Crystal & Space group & Functional & Result \\
\hline
monoclinic C$_9$H$_6$CoN$_6$O$_2$ & C2/m & r2SCAN+rVV10 & average atomic basin volume of cobalt from Bader analysis 9.0 Å3; average atomic basin volume of carbon from Bader analysis 9.5 Å3; average atomic basin volume of oxygen from Bader analysis 15.7 Å3; average atomic basin volume of nitrogen from Bader analysis 13.3 Å3; average atomic basin volume of hydrogen from Bader analysis 5.9 Å3 \\
trigonal AlPdNiLa & P$\bar{3}$m1 & DFT-r2SCAN & average atomic basin volume of lanthanum from Bader analysis 22.8 Å3; average atomic basin volume of nickel from Bader analysis 19.8 Å3; average atomic basin volume of palladium from Bader analysis 25.0 Å3; average atomic basin volume of aluminum from Bader analysis 11.2 Å3 \\
tetragonal IrFe$_3$La$_2$Ge$_4$ & P$\bar{4}$m2 & DFT-r2SCAN & average atomic basin volume of lanthanum from Bader analysis 21.3 Å3; average atomic basin volume of iron from Bader analysis 13.8 Å3; average atomic basin volume of iridium from Bader analysis 22.4 Å3; average atomic basin volume of germanium from Bader analysis 19.6 Å3 \\
BaPt6Sb4 & I-42m & DFT-r2SCAN & average atomic basin volume of barium from Bader analysis 24.1 Å3; average atomic basin volume of platinum from Bader analysis 22.1 Å3; average atomic basin volume of antimony from Bader analysis 21.2 Å3 \\